Simulation summary

According to DFT-r2SCAN, V2ScCs3O8 (space group P-3m1) has a hull distance of 0.0 meV/atom, an atomization energy per atom of 5.48 eV atom⁻¹ and a volumetric mass density of 4.43 g/cm^3.
As measured, CsH2PO4 (P21/m) has a density of 3.2 g/cm³ (monoclinic). According to DFT-r2SCAN, monoclinic cesium dihydrogen phosphate (space group P21/m) has a hull distance of 5 meV/atom, an atomization energy per atom of 4.47 eV atom⁻¹ and a volumetric mass density of 3.29 g/cm^3.
At the DFT-r2SCAN level, yttrium chromate(VI) (space group P-1) shows a hull distance of 31 meV/atom, an atomization energy per atom of 5.56 eV atom⁻¹ and a volumetric mass density of 3.99 g/cm^3.
According to r²SCAN+U, FeCo3Sr6O12 (space group C2) has a hull distance of 52 meV/atom and a volumetric mass density of 5.50 g/cm^3.
According to DFT-r2SCAN, melilite-type Be2Ho2GeO7 (remark: 4f levels left out) has a hull distance of 0.0 meV/atom and a volumetric mass density of 6.86 g/cm^3.
At the DFT-r2SCAN level, TaSnAlO6 (space group P-31c) shows a hull distance of 72 meV/atom, an atomization energy per atom of 6.23 eV atom⁻¹, a volumetric mass density of 7.29 g/cm^3 and a heat of formation with spin-orbit effects included of -2.686 eV atom⁻¹.
According to DFT-r2SCAN, CrMnK3O8 (space group R3m) has a hull distance of 8 meV/atom, an atomization energy per atom of 4.34 eV atom⁻¹ and a volumetric mass density of 2.89 g/cm^3.
At the r²SCAN+rVV10 level, FrGeAt3 (space group R3m) shows a hull distance of 0.0 meV/atom, a volumetric mass density of 6.74 g/cm^3 and a heat of formation with spin-orbit effects included of -0.648 eV atom⁻¹.
At the DFT-r2SCAN level, PbGaSbO6 (space group P-31c) shows a hull distance of 22 meV/atom, an atomization energy per atom of 4.30 eV atom⁻¹, a volumetric mass density of 7.78 g/cm^3 and a heat of formation with spin-orbit effects included of -1.463 eV atom⁻¹.
According to r²SCAN+U, GaInNiF6 (space group P312) has a hull distance of 99 meV/atom and a volumetric mass density of 4.19 g/cm^3.
According to r²SCAN+rVV10, C16H12F4N2 (space group P21/c) has a hull distance of 349 meV/atom, an atomization energy per atom of 5.07 eV atom⁻¹ and a volumetric mass density of 1.58 g/cm^3.
According to r²SCAN+rVV10, TlGeIBr2 (space group Cm) has a hull distance of 50 meV/atom, an atomization energy per atom of 2.78 eV atom⁻¹, a volumetric mass density of 5.20 g/cm^3 and a heat of formation with spin-orbit effects included of -0.568 eV atom⁻¹.
In experiments on SrSeO4 (orthorhombic), the density is 4.23 g/cm³. At the DFT-r2SCAN level, strontium selenate (space group I41/amd) shows a hull distance of 27 meV/atom, an atomization energy per atom of 4.44 eV atom⁻¹ and a volumetric mass density of 4.12 g/cm^3.
According to r²SCAN+U, MnCmO4 (space group I41/amd) has a hull distance of 83 meV/atom, a volumetric mass density of 7.29 g/cm^3, a M_tot of 0.00 μB per formula unit and a heat of formation with spin-orbit effects included of -2.404 eV atom⁻¹.
According to r²SCAN+rVV10, C12H9BrN2O (space group P-1) has a hull distance of 259 meV/atom, an atomization energy per atom of 5.17 eV atom⁻¹ and a volumetric mass density of 1.79 g/cm^3.
According to r²SCAN+rVV10, KRb3S2 (space group P-4m2) has a hull distance of 17 meV/atom, an atomization energy per atom of 2.83 eV atom⁻¹ and a volumetric mass density of 2.69 g/cm^3.
At the r²SCAN+rVV10 level, C6N3S2F8 (space group P-1) shows a hull distance of 307 meV/atom, an atomization energy per atom of 4.66 eV atom⁻¹ and a volumetric mass density of 2.30 g/cm^3.
At the r²SCAN+U level, MoZrScO6 (space group P42nm) shows a hull distance of 57 meV/atom and a volumetric mass density of 5.03 g/cm^3.
Experimentally, ScKO2 (α-NaFeO2 type, R-3m) has a density of 3.46 g/cm³ (powder). At the DFT-r2SCAN level, ScKO2 (space group P63/mmc) shows a hull distance of 0.0 meV/atom, an atomization energy per atom of 5.66 eV atom⁻¹ and a volumetric mass density of 3.54 g/cm^3.
At the r²SCAN+U level, Na2CaNpF8 (space group I-4m2) shows a hull distance of 0.0 meV/atom and a volumetric mass density of 4.88 g/cm^3.
At the DFT-r2SCAN level, iron thioaluminate (space group Fd-3m) shows a hull distance of 0.0 meV/atom, an atomization energy per atom of 4.43 eV atom⁻¹ and a volumetric mass density of 3.14 g/cm^3.
According to r²SCAN+rVV10, SnUTl2S4 (space group P2/m) has a hull distance of 26 meV/atom, an atomization energy per atom of 4.28 eV atom⁻¹ and a volumetric mass density of 6.93 g/cm^3.
According to r²SCAN+rVV10, YTl2RbCl6 (space group R3) has a hull distance of 52 meV/atom, an atomization energy per atom of 3.80 eV atom⁻¹, a volumetric mass density of 4.06 g/cm^3 and a heat of formation with spin-orbit effects included of -1.989 eV atom⁻¹.
At the r²SCAN+rVV10 level, C26H24CuF2N4O8 (space group P-1) shows a hull distance of 223 meV/atom, an atomization energy per atom of 5.05 eV atom⁻¹ and a volumetric mass density of 1.65 g/cm^3.